Calculations on manganese aluminum (space group #123) with PBEsol (remark: other calculations of this phase find no net moment) yield a magnetic moment of 2.28 μB/formula unit.

Calculations on Li2Cr3TiO8 (space group R-3m) with r2SCAN+U (remark: the magnetic order is undecided) yield a total magnetic moment per formula unit of 8.00 μB.

With r2SCANh, we obtain for AgGa2AsSe2 (space group #119) a total magnetic moment of 0.00 μB/formula unit.

With r2SCAN, we obtain for ReIrAl4 (space group #22) a total magnetic moment of 0.00 μB per formula unit.